Calculated properties

| Formula | Space group | Theory | Result |
|---|---|---|---|
| SrTmCuTe3 | Cmcm | PBE | unit cell volume (Z = 4) 711.1 Å³; volume per atom 29.63 Å³ |
| chalcopyrite AgInTe2 | - | r2SCAN | unit cell volume 545.3 Å³; number of formula units Z 4 |
| LiCaMg | Cmcm, no. 63 | r2SCAN | unit cell volume 672.2 Å³; number of atoms in the cell 24 |
| 2H-AlCuO2 | P63/mmc | vdW-DF | unit cell volume 84.91 Å³; number of formula units Z 2; volume per atom 10.61 Å³ |
| CrAlS3 | Cmc21, no. 36 | optPBE-vdW | unit cell volume 397.5 Å³; number of formula units Z 4 |
| GeP2 | Pa-3, no. 205 | rSCAN | unit cell volume 211.1 Å³; number of formula units Z 4 |
| Rb2Sc2As2O | I4/mmm | r2SCAN+rVV10 | unit cell volume 336.6 Å³; number of formula units Z 2 |
| B8N7P | Cm, no. 8 | PET-MAD-S 1.6 (machine-learned potential) | unit cell volume 208.7 Å³; number of formula units Z 2; volume per atom 6.523 Å³ |
| Ba2TiSnO6 | P4/mmm, no. 123 | LAK | unit cell volume (Z = 1) 138.0 Å³; volume per atom 13.80 Å³ |
| Al4PAs2Sb | R3m, no. 160 | MACE-MPA-0 (machine-learned potential) | unit cell volume (hexagonal axes) 574.6 Å³; number of formula units Z 3 |
| ordered NbW0.5Mo0.5 | Fm-3m, no. 225 | OFR2 | unit cell volume 264.0 Å³; number of atoms in the cell 16 |
| AgSn2 | Fm-3m, no. 225 | PET-OMat-S (machine-learned potential) | unit cell volume (Z = 4) 313.4 Å³; volume per atom 26.12 Å³ |
| delafossite PdCoO2 | R-3m | PBEsol | unit cell volume (hexagonal axes) 121.2 Å³; number of atoms in the cell 12 |
| Sn2Ge3Si3 | R3m, no. 160 | LDA | unit cell volume (hexagonal axes) 582.6 Å³; number of formula units Z 3 |
| MgTiMoO6 | R3, no. 146 | r2SCANh | unit cell volume (hexagonal axes) 308.3 Å³; number of formula units Z 3; volume per atom 11.42 Å³ |
| Tl3VSe4 | I-43m, no. 217 | vdW-DF2 | unit cell volume 540.6 Å³; number of atoms in the cell 16 |
| Sb2SiTe4 | R-3m, no. 166 | r2SCAN+rVV10 | unit cell volume (hexagonal axes) 639.2 Å³; number of atoms in the cell 21 |
| CdZn2S3 | P3m1 | LDA | unit cell volume (Z = 1) 121.5 Å³ |
| TaRuSi | P21/m, no. 11 | MACE-MPA-0 (machine-learned potential) | unit cell volume 266.9 Å³; number of atoms in the cell 18 |
| ZrV2 | I4/mmm, no. 139 | LDA | unit cell volume 93.42 Å³; number of atoms in the cell 6 |
| Na2CoInF7 | Ima2 | PBE+U | unit cell volume 627.0 Å³; number of atoms in the cell 44; volume per atom 14.25 Å³ |
| PdAg8Au3 | P2/m, no. 10 | r2SCAN | unit cell volume (Z = 1) 205.0 Å³ |
| Ga2NP | P-6m2, no. 187 | PBE+D3(BJ) | unit cell volume (4 atoms) 78.14 Å³; volume per atom 19.53 Å³ |
| B2 AuZn | Pm-3m | PET-OMat-S (machine-learned potential) | unit cell volume 32.33 Å³; number of formula units Z 1; volume per atom 16.16 Å³ |
| MgZnTe2 | P3m1, no. 156 | SCAN | unit cell volume 123.4 Å³; number of formula units Z 1 |
| CsSbF4 | C2 | SevenNet-0+D3(BJ) (machine-learned potential) | unit cell volume 261.8 Å³; number of atoms in the cell 12 |
| Pd2As | P63/mmc, no. 194 | r2SCAN | unit cell volume 93.30 Å³; number of formula units Z 2; volume per atom 15.55 Å³ |
| AgZn2I5 | P1 | r2SCAN+D3(BJ)-ATM | unit cell volume (Z = 1) 291.8 Å³; volume per atom 36.48 Å³ |
| Hg5CrNi2O8 | P4/mmm, no. 123 | SevenNet-0 (machine-learned potential) | unit cell volume (16 atoms) 219.7 Å³ |
| Ag2CdSnS4 | I-42m, no. 121 | PET-MAD-S 1.6 (machine-learned potential) | unit cell volume (16 atoms) 393.6 Å³ |
| TcRhGeAs | P21/m, no. 11 | r2SCAN | unit cell volume (Z = 2) 122.5 Å³; volume per atom 15.31 Å³ |
| AgZn2AlTe4 | I-4, no. 82 | r2SCAN+rVV10 | unit cell volume (Z = 2) 467.4 Å³ |